{"formula": "orthorhombic V11Ge8", "sg": "Pnma", "case": "(100) slab", "xc": "RPBE", "RPBE adsorption energy of N [eV]": -1.59}
{"formula": "Hf4GaN2", "sg": "Cmcm", "xc": "DFT-r2SCAN", "Ga-site Vzz [×10²¹ V/m²]": 2.73, "asymmetry parameter η of the Ga EFG tensor": 0.72, "size of the Ga NMR quadrupolar coupling CQ [MHz]": 11.3, "highest nuclear quadrupole resonance frequency of gallium [MHz]": 6.10, "N-site Vzz [×10²¹ V/m²]": -1.32, "asymmetry parameter η of the N EFG tensor": 0.77}
{"formula": "orthorhombic Ag8SiS6", "xc": "r²SCAN shifted to the HSE06 gap", "RI (long-wavelength limit)": 2.69, "high-frequency dielectric constant ε∞": 7.23, "real refractive index (589 nm)": 3.01, "zero-frequency electronic birefringence Δn(0)": 0.043, "birefringence (λ = 589 nm)": 0.039, "lowest photon energy with direct absorption coefficient α_dir ≥ 1 μm⁻¹ [eV]": 1.83}
{"formula": "hexagonal Hf4SiN3", "sg": "P63/mmc", "case": "(20-23) slab", "xc": "DFT-r2SCAN", "surface energy [J/m2]": 1.93}
{"formula": "hexagonal La (0001) on top of α-Li3N (10-10)", "xc": "r²SCAN+rVV10 with HSE06 band edges", "remark": "this method failed a lab check: a barrier's change between two metals on one substrate", "n-SBH [eV]": -0.12, "p-SBH [eV]": 2.13}
{"formula": "orthorhombic Sr2MgS3", "sg": "Pnma", "case": "diffusion of interstitial magnesium, ion charge: 2, path: the easiest that leads in all three directions", "xc": "r²SCAN on a learned potential's paths", "energy barrier for 3D migration [eV]": 1.22}
{"formula": "rhombohedral magnesium thiogallate", "sg": "R-3m", "xc": "r²SCAN+rVV10", "Mg root mean square displacement (1D RMSD) at 0 K [Å]": 0.059, "Ga root mean square displacement (1D RMSD) at 0 K [Å]": 0.044, "S root mean square displacement (1D RMSD) at 0 K [Å]": 0.052}
{"formula": "triclinic CoOs2F12", "sg": "P-1", "case": "189Os Mössbauer parameters", "xc": "r²SCAN+rVV10", "δ(Os) relative to the ¹⁸⁹Ir source [mm/s]": 0.28}